Q: What does PBEsol give for the sodium cesium niobium oxide Na₂CsNbO₄ [I4̄2m, No. 121] (-1% biaxial strain in the (001) plane)?
A: The wavenumber of the lowest-lying optical phonon at the Brillouin zone centre (negative if imaginary) is 93.16 1/cm, the direction-averaged optical dielectric constant is 3.025, the long-wavelength index of refraction (isotropic average) is 1.739 and the n_e − n_o is 0.011.

Task: estimate the LDA result for the molybdenum arsenide MoAs [P6̄m2, No. 187] (on the lattice of MoP).
Answer: wavenumber of the lowest-lying optical phonon at the Brillouin zone centre (negative if imaginary) 349.0 1/cm

Task: estimate the PBEsol result for ZrHf₂W intermetallic [P4/mmm, No. 123].
Answer: wavenumber of the lowest-lying optical phonon at the Brillouin zone centre (negative if imaginary) 86.43 1/cm

Q: What does PET-OMAD-S (machine-learned potential) give for Ga₇NSb₆ [I4̄m2, No. 119]?
A: The wavenumber of the lowest-lying optical phonon at the Brillouin zone centre (negative if imaginary) is -77.42 1/cm.